Li2TiO3 (C2/c); rigid-ion Morse (force field); conventional cell volume (Z = 4) 213.8 Å³; volume per atom 8.909 Å³
K2IrBr6 (C2/m); r²SCAN; conventional cell volume 548.6 Å³; number of atoms in the cell 18
B2 MnNi; PBE (remark: not the ground state); conventional cell volume 24.33 Å³; number of atoms in the cell 2
Mn4N3 (R-3m); r²SCAN; conventional cell volume (hexagonal axes) 242.1 Å³; number of formula units Z 3